formula & space group & case & method & Sommerfeld coefficient [mJ/(mol K²)] \\
\hline
CrCo8 & I4/mmm & - & PBEsol+DMFT & 69.777 \\
tetragonal Al2NiIr2CrTi2 & P-4m2, No. 115 & - & PBEsol+DMFT & 29.520 \\
orthorhombic Nb2TiGe6 & C222, No. 21 & - & PBEsol+DMFT & 5.814 \\
orthorhombic Ni3CoMn4 & Fmm2, No. 42 & - & PBEsol+DMFT & 93.52 \\
tetragonal Ti2FeSi2 & P4/mbm, No. 127 & +1% biaxial strain in the (100) plane & PBEsol+DMFT & 17.575 \\
monoclinic PdCo3Te8 & C2/m, No. 12 & - & PBEsol+DMFT & 14.34 \\
tetragonal SnNb & I4/mmm, No. 139 & +0.8% uniaxial strain along [001] & PBEsol+DMFT & 4.456 \\
trigonal Mo2Si & P-31m, No. 162 & +1.5% biaxial strain in the (0001) plane & PBEsol+DMFT & 3.042 \\